Computed values

BaYAgSe2S [Cmcm, no. 63], CB electrons; HSE06 with spin–orbit coupling; highest power factor over relaxation time (300 K) 3.5 ×10¹⁰ W/(m K² s); highest power factor over relaxation time (600 K) 10 ×10¹⁰ W/(m K² s); highest power factor over relaxation time (900 K) 19 ×10¹⁰ W/(m K² s)
Rh2Si [Pnma, no. 62]; OFR2; energy of formation -0.7 eV per atom
CsHg2GaSe4 [I222]; GGA-PBEsol; hole mass (harmonic mean over directions) 1.261 m_e; shear modulus (Hill average) 8.98 GPa; Young's modulus (Hill average) 22.84 GPa; Poisson's ratio (Hill average) 0.272; longitudinal speed of sound in a polycrystal 2.170 km/s; transverse speed of sound in a polycrystal 1.214 km/s
CmO2 [Fm-3m]; r²SCAN; plasma frequency 2.58 eV; rms Fermi velocity 2.20 ×10⁵ m/s; resistivity times mean free path 19.2 ×10⁻¹⁶ Ω m²; spin polarisation of current 100 %
Ho2Ti2O5S2 [I4/mmm]; r²SCAN; mean electron mass 0.92 electron masses
ordered Cd0.25Zn0.75Te [P-43m, no. 215], Te_Cd defect; r2SCAN+rVV10 with HSE06 band edges (remark: further charges may be stable); zero phonon line (hole capture at charge -2) 1.41 eV; relaxation energy (hole capture at charge -2) 0.32 eV; mean phonon energy (hole capture at charge -2) 14 meV; lower bound on the Huang Rhys factor (hole capture at charge -2) 23.1; classical barrier to nonradiative capture (hole capture at charge -2) 0.92 eV; emission peak if radiative (hole capture at charge -2) 1.09 eV
ZrAu2Al [P63/mmc, no. 194]; DFT-LDA; volume 18 Å³ per atom
Cs3Tm3NpS8 [R-3m]; r2SCAN+rVV10; electron density of states mass 7.0 m_e; effective density of conduction states at 300 K 4.7e+20 per cm³; distance to the next conduction band of its spin 0.01 eV; hole mass 8.5 m_e; hole density of states mass 5.6 m_e; effective density of valence states at 300 K 3.3e+20 per cm³
C-type Y2O3, Cl_O defect; r²SCAN; transition level above valence band (+1/0) 4.10 eV; transition level above valence band (0/-1) 4.37 eV
MgCu2SnSe2S2 [P222, no. 16], (2,2) superlattice; r²SCAN; mean distance from Se to its 4 nearest neighbours 2.495 Å
amorphous Ta0.78Ti0.17Si0.05O2.39; r2SCAN+rVV10 (remark: a learned potential made the glass; this method failed its lab check; its conductivities tend to be low); Allen-Feldman thermal conductivity (100 K) 0.365 W/(m K); Allen-Feldman thermal conductivity (150 K) 0.491 W/(m K); Allen-Feldman thermal conductivity (200 K) 0.581 W/(m K); Allen-Feldman thermal conductivity (250 K) 0.648 W/(m K); Allen-Feldman thermal conductivity (400 K) 0.765 W/(m K); Allen-Feldman thermal conductivity (500 K) 0.805 W/(m K)
LiAg2PS4 [I-42m, no. 121]; r²SCAN; binding energy of a hydrogen-like donor 69.0 meV; orbital radius of a hydrogen-like donor 12.4 Å; static permittivity that screens a point charge 8.5
NbAu5 [Cmmm, no. 65], -2.4% strain applied along the [001] axis; optB88-vdW; volume 18 Å³ per atom
Ca6AgAuIn4 [I4/mmm, no. 139]; HSE; computed band gap 0.0 eV
CaLaIn2 [I4/mmm, no. 139]; r²SCAN; bulk modulus 47 GPa
Na4Cr3NpS8 [R-3m, no. 166]; r²SCAN; mean electron mass 1.00 electron masses
Na2Se3 [Pnma, no. 62], As_Se defect, 4c site (0.38, 0.25, 0.2); r2SCAN with HSE06 band edges; unpaired electrons (charge +1) 0.00; unpaired electrons (charge 0) 1; unpaired electrons (charge -1) 0.00
CoNi7Si2Ge2 [Pm, no. 6]; PET-OMat-S (machine-learned potential); volume 11 Å³ per atom
SiTe2 [Ibam, no. 72], (100) surface plane, terminated by Te over Si, from the bulk band edges; r2SCAN+rVV10; surface electron affinity 4.8 eV
VCr2C [Cmcm, no. 63]; r²SCAN; states at the Fermi level 0.72 per eV per atom
Ba4As2ClBr [P2/m]; DFT-LDA (remark: doubtful: it includes the strain energy of another functional's geometry); energy of formation -1.7 eV per atom
La5IrAu2 [Pbam, no. 55]; r²SCAN; energy of formation -0.7 eV per atom
CaGeO3 [I41/a, no. 88], N_O defect, 16f site at (0.14, 0.47, 0.56), most favorable growth conditions for the defect; r2SCAN with HSE06 band edges (remark: further charges may be stable); formation energy with Fermi level in mid gap 2.89 eV
Pd [Im-3m], (110) surface; r2SCAN+rVV10; surface energy 1.9 J/m² [experiment: Pd (fcc, Fm-3m): mean surface energy = 2.1 J/m²]
PdSi4 [Ccce, no. 68]; GGA-PBEsol; density 4.834 g/cm³; mean distance to the nearest neighbour 2.442 Å; lattice constant a 5.601 Å; lattice constant b 9.587 Å; lattice constant c 5.598 Å; mean distance from the Si site to its 2 nearest neighbours 2.451 Å
Nb5Mo [Cmmm, no. 65], -2.4% strain applied along the [010] axis; HSE (remark: doubtful: differences from other cells or methods may come from unequal k-meshes, smearings or other settings; without LO-TO splitting); top optical phonon 242 cm⁻¹
MgZrNi2Sb2 [I-42d]; r²SCAN (remark: signs depend on the cell's orientation); piezoelectric strain coefficient (d14) 1.8 pC/N; piezoelectric strain coefficient (d36) 2.2 pC/N
BiInSe3 [R3m, no. 160]; r2SCAN with spin–orbit coupling (remark: The undoped crystal's own electrons and holes change the coefficient by 10 μV/K or more up to 10¹⁸ per cm³ at 600 K and up to 10¹⁹ at 900 K, and the second set's often at heavier doping and lower temperature too. Those values hang on the gap, and on giving electrons and holes the same relaxation time. r2SCAN usually makes a gap too narrow. HSE06 gives these bands a gap of 0.64 eV); undoped conductivity over relaxation time (300 K) 5.3e-05 ×10¹⁸ per Ω m s; undoped conductivity over relaxation time (600 K) 0.020 ×10¹⁸ per Ω m s; undoped conductivity over relaxation time (900 K) 0.20 ×10¹⁸ per Ω m s
tetragonal CuGaSe2(110) on top of zinc-blende BeTe(110); r2SCAN+rVV10 (remark: this method missed its lab check); conduction offset (film less substrate) -1.34 eV
MgBe4Se5 [I-4, no. 82]; r²SCAN; net moment 0.0 μB per atom
SbAlF6 [R-3]; revTPSS (remark: doubtful: it includes the strain energy of another functional's geometry); energy of formation -2.9 eV per atom
La4RhSi5O18 [P1, no. 1]; HSE; computed band gap 2.5 eV